## BaPd2Ga (space group R-3m)
PBEsol results
unit cell volume (hexagonal axes, 12 atoms): 276.0 Å³